First-principles data

r2SCAN meta-GGA run on trigonal BeZn2SeTe2 (space group P3m1, no. 156) finished: unit-cell volume = 147.6 Å³, number of atoms in the cell = 6, volume per atom = 24.60 Å³
DFT (PBEsol) run on cubic K6OTe2 (space group Fm-3m, no. 225) finished: unit-cell volume (Z = 4) = 1182 Å³
r2SCAN meta-GGA run on cubic ZnCoAl4O8 (space group F-43m, no. 216) finished: unit-cell volume = 528.7 Å³, number of atoms in the cell = 56
r2SCAN+rVV10 run on monoclinic Cs2LiCu2Br6 (space group C2/m, no. 12) finished: unit-cell volume = 669.2 Å³, number of atoms in the cell = 22
r2SCAN+D3(BJ) run on orthorhombic BaSrMg2SeS3 (space group Pmm2, no. 25) finished: unit-cell volume = 198.1 Å³, number of formula units Z = 1
r2SCAN meta-GGA run on Sr2PtAuAl4 (space group Amm2) finished: unit-cell volume = 363.0 Å³, number of formula units Z = 2
SevenNet-0 (machine-learned potential) run on orthorhombic BaScAgS2Te (space group Cmcm, no. 63) finished: unit-cell volume (Z = 4) = 631.7 Å³
PBE+D3(BJ) run on trigonal ordered MoS1.5Se0.5 (space group P-3m1, no. 164) finished: unit-cell volume (12 atoms) = 214.1 Å³
r2SCAN meta-GGA run on DyIr6B4 (space group P6/mmm) finished: unit-cell volume = 154.2 Å³, number of atoms in the cell = 11
PW91 run on orthorhombic Ni2GeSi (space group Pmm2, no. 25) finished: unit-cell volume = 50.46 Å³, number of formula units Z = 1
HSE06 hybrid DFT run on rhombohedral Sc3InS6 (space group R3, no. 146) finished: unit-cell volume (hexagonal axes) = 641.6 Å³, number of formula units Z = 3
DFT (PBEsol) run on rhombohedral ordered Si0.1Ge0.9 (space group R3m, no. 160) finished: unit-cell volume (hexagonal axes, 30 atoms) = 675.2 Å³
optB88-vdW run on monoclinic Ru2PtNi (space group P2/m, no. 10) finished: unit-cell volume = 54.94 Å³, number of formula units Z = 1
r2SCAN meta-GGA run on orthorhombic Ti6Mn5In (space group Immm, no. 71) finished: unit-cell volume = 373.9 Å³, number of atoms in the cell = 24
DFT-LDA run on zinc blende ZnO finished: unit-cell volume = 90.82 Å³, number of formula units Z = 4, volume per atom = 11.35 Å³
PET-OMat-S (machine-learned potential) run on monoclinic Sc5Co2 (space group C2/c, no. 15) finished: unit-cell volume = 556.3 Å³, number of formula units Z = 4, volume per atom = 19.87 Å³
MACE-MPA-0 (machine-learned potential) run on monoclinic NaLiNi2O4 (space group P2/m, no. 10) finished: unit-cell volume = 74.08 Å³, number of formula units Z = 1
rev-vdW-DF2 run on rhombohedral Ga2PI (space group R3m, no. 160) finished: unit-cell volume (hexagonal axes, Z = 3) = 338.5 Å³
DFT (PBEsol) run on Ta3Ga (space group Cmmm) finished: unit-cell volume = 136.4 Å³, number of formula units Z = 2
r2SCAN meta-GGA run on tetragonal SrAgGaGe2 (space group I-4m2, no. 119) finished: unit-cell volume (Z = 2) = 216.4 Å³
DFT (PBEsol) run on tetragonal Co4Pd4PtRu4 (space group I4/m, no. 87) finished: unit-cell volume (Z = 2) = 338.8 Å³
DFT (PBEsol) run on trigonal CrCoSe2 (space group P-31m, no. 162) (remark: doubtful) finished: unit-cell volume = 189.6 Å³, number of formula units Z = 3, volume per atom = 15.80 Å³
DFT (PBEsol) run on L10 PtFe finished: unit-cell volume (2 atoms) = 27.36 Å³, volume per atom = 13.68 Å³
PET-OMAD-S (machine-learned potential) run on tetragonal Al2Cu (space group I4_1/amd, no. 141) finished: unit-cell volume (12 atoms) = 176.2 Å³, volume per atom = 14.68 Å³
SevenNet-0 (machine-learned potential) run on hexagonal HfNi2Sb (space group P6_3/mmc, no. 194) finished: unit-cell volume = 127.1 Å³, number of formula units Z = 2
DFT (PBEsol) run on FeSn2 (space group Fmmm) finished: unit-cell volume (Z = 8) = 435.2 Å³, volume per atom = 18.13 Å³
DFT (PBE) run on cubic Hf5Ni8Ga3 (space group Pm-3m, no. 221) finished: unit-cell volume (Z = 1) = 236.2 Å³
DFT-LDA run on SiS (space group C2/m) (remark: doubtful: it relaxed to a cell whose proportions differ from the given one's by over 8%) finished: unit-cell volume = 174.8 Å³, number of atoms in the cell = 8
DFT (PBEsol) run on rhombohedral CrIr3Si4 (space group R3, no. 146) finished: unit-cell volume (hexagonal axes) = 313.6 Å³, number of atoms in the cell = 24, volume per atom = 13.07 Å³
SevenNet-l3i5 (machine-learned potential) run on orthorhombic CoAg2Cu (space group Ama2, no. 40) finished: unit-cell volume = 238.4 Å³, number of atoms in the cell = 16
DFT (PBE) run on rhombohedral NaBiRu2O6 (space group R3, no. 146) finished: unit-cell volume (hexagonal axes) = 360.5 Å³, number of atoms in the cell = 30, volume per atom = 12.02 Å³
r2SCAN meta-GGA run on tetragonal Rh4PtZn2Sn (space group P4/mmm, no. 123) finished: unit-cell volume (8 atoms) = 116.5 Å³, volume per atom = 14.56 Å³